First-principles data

Task: estimate the DFT-HSE06 result for La2Ir2AsPO2 [P4mm].
Answer: calculated band gap 0.00 eV

Task: estimate the DFT-r2SCAN result for potassium silver fluoride (KAg5F8) [P1].
Answer: energy above hull 28 meV/atom, cohesive energy 3.08 eV/atom and density 5.71 g/cm³

Task: estimate the r2SCAN+rVV10 result for rubidium lithium lead chloride (RbLiPbCl6) [P312].
Answer: electron density of states mass 1.3 m_e, effective density of conduction states at 300 K 3.7e+19 per cm³, distance to the next conduction band 4.85 eV, hole mass 8.9 m_e, hole density of states mass 25 m_e and effective density of valence states at 300 K 3.1e+21 per cm³

Task: estimate the r2SCANh result for sodium lithium magnesium phosphide (NaLiMg2P2) [F-43m].
Answer: net magnetic moment 0.00 μB/atom

Task: estimate the r2SCAN+rVV10 result for a (100)-oriented surface of gold tantalum selenide (Au3TaSe4) [P-43m].
Answer: surface ionization energy 4.68 eV

Q: What does DFT-r2SCAN give for yttrium rhodium silicide (YRh2Si2) [I4/mmm]?
A: The interband ε2 (3 eV) is 9.7 and the interband ε2 (5 eV) is 6.9.

Q: What does DFT-r2SCAN give for monoclinic Nb6C5 [C2/m]?
A: The rms displacement along one axis at 298 K (Nb) is 0.050 Å and the rms displacement along one axis at 298 K (C) is 0.059 Å.

Q: What does DFT-HSE06 give for Zn on Al's site in amorphous HfAl2O5 (mean over sites) (remark: this method failed its lab check; a learned potential made the glass)?
A: The transition level above valence band (0/-1) is 1.09 eV and the transition level below conduction band (0/-1) is 4.64 eV.

Q: What does DFT (LDA) give for intermetallic TiAl5 [Cm] (remark: doubtful: it includes the strain energy of another functional's geometry)?
A: The formation energy is -0.17 eV/atom.

Task: estimate the DFT-r2SCAN result for Ca2YBiO6 [R3] (at 300 K).
Answer: lattice thermal conductivity 7.7 W/(m K), isotopically pure lattice thermal conductivity 7.7 W/(m K), lattice thermal conductivity in 100 nm grains 4.4 W/(m K), lattice thermal diffusivity 3.2 mm²/s, isochoric heat capacity 2.37 MJ/(m³ K) and heat capacity weighted anharmonic linewidth percent of frequency 1.8

Task: estimate the DFT-r2SCAN result for a (10-11)-oriented surface of C14 ReBe2 (ReBe-terminated, with Be beneath and, on the other side, Re-terminated, with 2 Be beneath).
Answer: mean surface energy 3.41 J/m² and mean tensile surface stress averaged over directions 1.7 N/m

Task: estimate the DFT-r2SCAN result for vanadium chromium germanide (VCrGe2) [Fm-3m].
Answer: formation energy -0.01 eV/atom

Task: estimate the r2SCAN+rVV10 result for HfBr4 [P2/c].
Answer: nearest neighbours (Hf–Br) 2.46 Å

Task: estimate the DFT-r2SCAN result for intermetallic Fe2NbSn [Fm-3m].
Answer: states at Fermi level with spin-orbit coupling 0.40 per eV per atom

Task: estimate the WC result for monoclinic barium bismuthate [C2/m] (uniaxial strain ε = -3% along [001]).
Answer: calculated band gap 0.00 eV

Task: estimate the DFT-r2SCAN result for AuCu3-type PrSn3.
Answer: highest phonon energy 18 meV

Task: estimate the DFT-r2SCAN result for tantalum niobium iridium germanide (TaNbIr2Ge2) [Pm].
Answer: r2SCAN gap without the coupling 0.94 eV

Q: What does DFT-r2SCAN give for plutonium magnesium nickel arsenide (PuMgNi2As2) [P-3m1]?
A: The volume is 16.4 Å³/atom.

Task: estimate the DFT-HSE06 result for a Si substitutional on vanadium in bismuth magnesium vanadium oxide (BiMgVO5) [P2_1/c] (remark: further charges may be stable).
Answer: transition level above valence band (0/-1) 0.69 eV and transition level below conduction band (0/-1) 3.71 eV

Q: What does r2SCAN+U give for CeCr3(BO3)4 [R32]?
A: The distance to the next valence band of its spin is 1.47 eV and the distance to the valence top of the other spin is 2.26 eV.

Task: estimate the DFT-PBEsol result for Fe3Ni5 [P4/mmm].
Answer: net magnetic moment 1.34 μB/atom

Q: What does DFT-r2SCAN give for orthorhombic distrontium silicide?
A: The electron mass (along b) is 0.15 m_e, the electron mass (along a) is 0.53 m_e and the electron mass (along c) is 0.62 m_e.

Q: What does DFT-HSE06 give for a Mg substitutional on Al adjacent to a Be substitutional on Al in aluminum nitride?
A: The net spin moment (charge 0) is 2 μB, the net spin moment (charge -1) is 1 μB and the net spin moment (charge -2) is 0 μB.

Task: estimate the DFT-r2SCAN result for intermetallic Co2NiPtAl4 [R-3m].
Answer: volume 12.4 Å³/atom

Task: estimate the DFT-r2SCAN result for plutonium manganese silicide (PuMn2Si2) [I4/mmm].
Answer: plasma frequency 1.44 eV, rms Fermi velocity 1.97 ×10⁵ m/s, resistivity times mean free path 53.0 ×10⁻¹⁶ Ω m², lowest plasma frequency 1.36 eV, highest plasma frequency 1.59 eV and resistivity times mean free path along best axis 48.3 ×10⁻¹⁶ Ω m²

Experimentally, Rb2O2 (Immm) has a density of 3.8 g/cm³.
Task: estimate the DFT-HSE06 result for rubidium peroxide [Immm].
Answer: calculated least direct gap 3.32 eV and density 3.75 g/cm³

Task: estimate the DFT-r2SCAN result for titanium tungsten rhenium nitride (Ti2WReN4) [P-6m2].
Answer: density 11.05 g/cm³, cohesive energy 6.42 eV/atom and states at Fermi level 0.25 per eV per atom

Q: What does r2SCAN+rVV10 give for the Cu(110) [Fm-3m]/Cu3Sn(100) [Pmmn] interface?
A: The work of separation is 2.71 J/m², the shortest distance across is 2.41 Å and the contact potential is -0.157 eV.

Q: What does DFT-PBEsol give for Mg4Se3Te [Cm]?
A: The shear modulus (Hill average) is 13.34 GPa, the Young's modulus (Hill average) is 36.34 GPa, the highest zone-centre vibration of the computed cell is 302.7 cm⁻¹, the Poisson's ratio (Hill average) is 0.361, the longitudinal speed of sound in a polycrystal is 4.227 km/s and the transverse speed of sound in a polycrystal is 1.968 km/s.

Task: estimate the r2SCAN+U result for KLiNp2Cl8 [P-1].
Answer: net magnetic moment 0.67 μB/atom

Q: What does r2SCAN+U give for rubidium chromium molybdenum fluoride (RbCrMoF6) [C2/c]?
A: The electrons per atom (filled shells, F 2p) is 5.7 and the band centre from the valence band top (filled shells, F 2p) is -6.02 eV.

Q: What does r2SCAN+U give for MgMn2O4 [I41/amd]?
A: The density is 4.30 g/cm³ and the energy above competing phases is -5 meV/atom.